When Mg3Sn2S2 in R-3m, rhombohedral is calculated with r²SCAN, the unit cell volume (hexagonal axes) is 479.3 Å³ and the number of formula units Z is 3.
We ran r²SCAN on HfNiB2 in Cmcm, orthorhombic and found that its unit cell volume is 160.5 Å³, its number of atoms in the cell is 16 and its volume per atom is 10.03 Å³.
When HfZrCoNi in Amm2, orthorhombic is calculated with HSE06, the unit cell volume is 127.5 Å³ and the number of formula units Z is 2.
When Ag2HgGeTe2S2 in C2, monoclinic is calculated with PBEsol, the unit cell volume is 425.2 Å³ and the number of atoms in the cell is 16.
We ran PBE on MgZn3O4 in P3m1, trigonal and found that its unit cell volume is 99.20 Å³ and its number of formula units Z is 1.
When Ruddlesden–Popper NaLaTiO4 is calculated with PBEsol, the unit cell volume (Z = 2) is 182.7 Å³.
We ran PET-OMAD-S (machine-learned potential) on CaSn2AsBi in P3m1, trigonal and found that its unit cell volume (5 atoms) is 148.7 Å³.
We ran optPBE-vdW on Mg3IrNi2In3 in P-62m, hexagonal and found that its unit cell volume (9 atoms) is 160.0 Å³.